At the revTPSS level, Zr4MoN4 (I4/m) ((001) biaxial strain, ε = +0.75%) shows a computed band gap of 0.00 eV.